formula, theory, remark, ρKG(300 K) [μΩ cm]
amorphous Cu50Mo50, r²SCAN, a learned potential made the glass; the alloy has partly unmixed; some cells are partly ordered, 125
amorphous Mo44B40Ti10W6, r²SCAN, a learned potential made the glass, 164
non-crystalline Zr63N37 (at.%), r²SCAN, a learned potential made the glass; some cells are partly ordered, 267
amorphous Ni61Si23Mg16, r²SCAN, a learned potential made the glass, 122
a-W65Al19Ni16 (at.%), r²SCAN, a learned potential made the glass; some cells are partly ordered, 163
a-Ni67W17Zr16 (at.%), r²SCAN, a learned potential made the glass; some cells are partly ordered, 155